Simulation summary

1. C15 TaV2 [Fd-3m]: revTPSS spin moment of Ta 0.00 μB, spin moment of V 0.00 μB